Computed values

Rb$_{3}$Ce$_{2}$ScS$_{6}$ [C2/m] | r²SCAN+rVV10 | energy above hull 22 meV/atom | cohesive energy 4.89 eV/atom | density 3.86 g/cm³
ScInN$_{2}$ [R-3m] | r²SCAN+rVV10 | magnetic moment 0.00 μB per atom
Nb$_{2}$O$_{5}$(100) [C2/c]/Bi$_{2}$O$_{3}$(010) [P2$_{1}$/c] interface | r²SCAN+rVV10 | work of separation 0.608 J/m² | shortest distance across 1.83 Å | interface dipole 1.83 eV
CaNiAu [Imma] | DFT (r2SCAN) | reflectance (450 nm) 57 % | reflectance (550 nm) 59 % | reflectance (633 nm) 61 % | reflectance (650 nm) 62 %